Simulation summary

r2SCAN predicts that ZrAsSe (space group P4/nmm) has a V_zz at the Zr nucleus of -3.76 ×10²¹ V/m², a η_Q(Zr) of 0.00, a Zr quadrupolar coupling magnitude of 16.0 MHz, a highest NQR transition frequency for Zr of 4.80 MHz, a V_zz at the As nucleus of -17.4 ×10²¹ V/m² and a η_Q(As) of 0.00.
r2SCAN gives SnPt8La2 (space group Amm2, No. 38) a V_zz at the La nucleus of -6.87 ×10²¹ V/m², a η_Q(La) of 0.48, a La quadrupolar coupling magnitude of 34.2 MHz, a highest NQR transition frequency for La of 7.16 MHz, a V_zz at the Sn nucleus of -13.0 ×10²¹ V/m² and a η_Q(Sn) of 0.53.
r2SCAN gives GaPt9La2 (space group Cmmm, No. 65) a V_zz at the La nucleus of 15.4 ×10²¹ V/m², a η_Q(La) of 0.19, a La quadrupolar coupling magnitude of 76.8 MHz, a highest NQR transition frequency for La of 16.4 MHz, a V_zz at the Ga nucleus of 8.93 ×10²¹ V/m² and a η_Q(Ga) of 0.42.
r2SCAN predicts that GaIr2Sr2Si (space group P4mm, No. 99) has a V_zz at the Ga nucleus of -0.26 ×10²¹ V/m², a η_Q(Ga) of 0.00, a Ga quadrupolar coupling magnitude of 1.06 MHz, a highest NQR transition frequency for Ga of 0.529 MHz, a V_zz at the Si nucleus of 1.00 ×10²¹ V/m² and a η_Q(Si) of 0.00.
r2SCAN gives KSb3O4Cl2 (space group Amm2, No. 38) a V_zz at the K nucleus of 1.07 ×10²¹ V/m², a η_Q(K) of 0.61, a K quadrupolar coupling magnitude of 1.56 MHz, a highest NQR transition frequency for K of 0.826 MHz, a V_zz at the O nucleus of -8.42 ×10²¹ V/m² and a η_Q(O) of 0.20.
r2SCAN predicts that InMg3N (space group Pm-3m, No. 221) has a V_zz at the Mg nucleus of -3.28 ×10²¹ V/m², a η_Q(Mg) of 0.00, a Mg quadrupolar coupling magnitude of 15.8 MHz, a highest NQR transition frequency for Mg of 4.73 MHz, a V_zz at the In nucleus of 0.00 ×10²¹ V/m² and a V_zz at the N nucleus of 0.00 ×10²¹ V/m².
r²SCAN+U+rVV10 gives NiO2Cl (space group P-1, No. 2) a V_zz at the Ni nucleus of -2.19 ×10²¹ V/m², a η_Q(Ni) of 0.58, a Ni quadrupolar coupling magnitude of 8.58 MHz, a highest NQR transition frequency for Ni of 4.52 MHz, a V_zz at the Cl nucleus of -4.82 ×10²¹ V/m² and a η_Q(Cl) of 0.91.
r2SCAN gives Cr2NpSi2C (space group P4/mmm, No. 123) a V_zz at the C nucleus of 2.16 ×10²¹ V/m² and a η_Q(C) of 0.00.
r2SCAN predicts that LaFeGa2 (space group Cmcm) has a V_zz at the Ga nucleus of 6.89 ×10²¹ V/m², a η_Q(Ga) of 0.14, a Ga quadrupolar coupling magnitude of 28.5 MHz and a highest NQR transition frequency for Ga of 14.3 MHz.
r2SCAN predicts that AuPdLa2 (space group Pmc21, No. 26) has a V_zz at the Pd nucleus of -6.94 ×10²¹ V/m², a η_Q(Pd) of 0.38, a Pd quadrupolar coupling magnitude of 111 MHz and a highest NQR transition frequency for Pd of 32.3 MHz.
r²SCAN+rVV10 gives MnRbSbSe3 (space group Cmc21, No. 36) a V_zz at the Rb nucleus of 1.84 ×10²¹ V/m², a η_Q(Rb) of 0.38, a Rb quadrupolar coupling magnitude of 5.94 MHz, a highest NQR transition frequency for Rb of 3.04 MHz, a V_zz at the Mn nucleus of -2.84 ×10²¹ V/m² and a η_Q(Mn) of 0.21.
r²SCAN+rVV10 gives P2TeS6 (space group R3, No. 146) a V_zz at the Te nucleus of 3.22 ×10²¹ V/m² and a η_Q(Te) of 0.00.
r²SCAN+rVV10 gives In2SrLiBr5 (space group Cmc21, No. 36) a V_zz at the Li nucleus of 0.064 ×10²¹ V/m², a η_Q(Li) of 0.06, a Li quadrupolar coupling magnitude of 0.062 MHz, a highest NQR transition frequency for Li of 0.031 MHz, a V_zz at the Sr nucleus of 2.27 ×10²¹ V/m² and a η_Q(Sr) of 0.31.
r2SCAN predicts that Zn5Pd6Cr (space group Cmmm, No. 65) has a V_zz at the Cr nucleus of 0.82 ×10²¹ V/m², a η_Q(Cr) of 0.14, a Cr quadrupolar coupling magnitude of 2.98 MHz and a highest NQR transition frequency for Cr of 1.49 MHz.
r²SCAN+U predicts that LiCoRuF6 (space group P-31c) has a V_zz at the F nucleus of 12.8 ×10²¹ V/m² and a η_Q(F) of 0.30.
r2SCAN gives IrCo2NiSe8 (space group P2/m, No. 10) a V_zz at the Ni nucleus of 1.61 ×10²¹ V/m², a Ni quadrupolar coupling magnitude of 6.32 MHz, a highest NQR transition frequency for Ni of 3.16 MHz, a V_zz at the Co nucleus of 1.77 ×10²¹ V/m² and a η_Q(Co) of 0.62.
r2SCAN predicts that SrCaPdAg (space group Amm2) has a V_zz at the Ag nucleus of 8.35 ×10²¹ V/m² and a η_Q(Ag) of 0.04.
r2SCAN gives Sn4Ca3Ba2 (space group P21/c, No. 14) a V_zz at the Ba nucleus of 8.05 ×10²¹ V/m², a η_Q(Ba) of 0.73, a Ba quadrupolar coupling magnitude of 46.0 MHz and a highest NQR transition frequency for Ba of 24.9 MHz.
r2SCAN predicts that BaGaO4B (space group Pccn, No. 56) has a V_zz at the Ba nucleus of -5.98 ×10²¹ V/m², a η_Q(Ba) of 0.85, a Ba quadrupolar coupling magnitude of 34.2 MHz, a highest NQR transition frequency for Ba of 19.0 MHz, a V_zz at the Ga nucleus of -2.89 ×10²¹ V/m² and a η_Q(Ga) of 0.56.
r2SCAN gives CoCuKSe3 (space group P21/m, No. 11) a V_zz at the K nucleus of -1.43 ×10²¹ V/m², a η_Q(K) of 0.78, a K quadrupolar coupling magnitude of 2.09 MHz, a highest NQR transition frequency for K of 1.15 MHz, a V_zz at the Cu nucleus of 3.35 ×10²¹ V/m² and a η_Q(Cu) of 0.81.
r²SCAN+rVV10 gives PuKSe4 (space group P4/nbm, No. 125) a V_zz at the K nucleus of -0.82 ×10²¹ V/m², a η_Q(K) of 0.02, a K quadrupolar coupling magnitude of 1.20 MHz, a highest NQR transition frequency for K of 0.599 MHz, a V_zz at the Se nucleus of 53.8 ×10²¹ V/m² and a η_Q(Se) of 0.14.
r2SCAN gives Zn4Ca3Ge2 (space group C2/m, No. 12) a V_zz at the Ge nucleus of 2.88 ×10²¹ V/m², a η_Q(Ge) of 0.05, a Ge quadrupolar coupling magnitude of 13.7 MHz and a highest NQR transition frequency for Ge of 2.28 MHz.
r²SCAN+U predicts that NiBiB3O7 (space group Aem2, No. 39) has a V_zz at the Bi nucleus of -45.0 ×10²¹ V/m², a η_Q(Bi) of 0.17, a Bi quadrupolar coupling magnitude of 459 MHz, a highest NQR transition frequency for Bi of 76.4 MHz, a V_zz at the Ni nucleus of -5.10 ×10²¹ V/m² and a η_Q(Ni) of 0.06.
r2SCAN predicts that HfNbSi (space group I4/mmm) has a V_zz at the Hf nucleus of -15.8 ×10²¹ V/m², a η_Q(Hf) of 0.00, a Hf quadrupolar coupling magnitude of 1285 MHz, a highest NQR transition frequency for Hf of 275 MHz, a V_zz at the Nb nucleus of -2.60 ×10²¹ V/m² and a η_Q(Nb) of 0.77.
r²SCAN+rVV10 predicts that Pb6PoSe5 (space group C2/m, No. 12) has a V_zz at the Po nucleus of -4.12 ×10²¹ V/m² and a η_Q(Po) of 0.58.
r²SCAN+rVV10 predicts that RbCuHgCl4 (space group P21/m) has a V_zz at the Rb nucleus of -1.51 ×10²¹ V/m², a η_Q(Rb) of 0.94, a Rb quadrupolar coupling magnitude of 4.89 MHz, a highest NQR transition frequency for Rb of 2.78 MHz, a V_zz at the Cu nucleus of 8.74 ×10²¹ V/m² and a η_Q(Cu) of 0.40.
r2SCAN predicts that Ag2Ba4N (space group P21/m, No. 11) has a V_zz at the N nucleus of -0.23 ×10²¹ V/m², a η_Q(N) of 0.07, a N quadrupolar coupling magnitude of 0.116 MHz and a highest NQR transition frequency for N of 0.089 MHz.
r2SCAN predicts that Be2Cm2GeO7 (space group P-421m, No. 113) has a V_zz at the Be nucleus of -0.45 ×10²¹ V/m², a η_Q(Be) of 0.64, a Be quadrupolar coupling magnitude of 0.578 MHz, a highest NQR transition frequency for Be of 0.308 MHz, a V_zz at the Ge nucleus of 1.45 ×10²¹ V/m² and a η_Q(Ge) of 0.00.
r²SCAN+rVV10 gives InScMnTe3 (space group Pnma, No. 62) a V_zz at the Mn nucleus of -1.57 ×10²¹ V/m², a η_Q(Mn) of 0.19, a Mn quadrupolar coupling magnitude of 12.5 MHz, a highest NQR transition frequency for Mn of 3.73 MHz, a V_zz at the Sc nucleus of 0.34 ×10²¹ V/m² and a η_Q(Sc) of 0.72.
r2SCAN gives ThSO7Te (space group P21/c, No. 14) a V_zz at the Th nucleus of 25.8 ×10²¹ V/m², a η_Q(Th) of 0.95, a Th quadrupolar coupling magnitude of 1941 MHz, a highest NQR transition frequency for Th of 517 MHz, a V_zz at the Te nucleus of -49.1 ×10²¹ V/m² and a η_Q(Te) of 0.35.
r2SCAN predicts that CdBi2GeO6 (space group P21/c, No. 14) has a V_zz at the Cd nucleus of -8.42 ×10²¹ V/m², a η_Q(Cd) of 0.41, a V_zz at the Ge nucleus of 2.93 ×10²¹ V/m², a η_Q(Ge) of 0.90, a Ge quadrupolar coupling magnitude of 13.9 MHz and a highest NQR transition frequency for Ge of 2.16 MHz.
r2SCAN predicts that Al2ZrMg (space group P4/mmm, No. 123) has a V_zz at the Mg nucleus of 1.38 ×10²¹ V/m², a η_Q(Mg) of 0.00, a Mg quadrupolar coupling magnitude of 6.66 MHz, a highest NQR transition frequency for Mg of 2.00 MHz, a V_zz at the Zr nucleus of -0.62 ×10²¹ V/m² and a η_Q(Zr) of 0.00.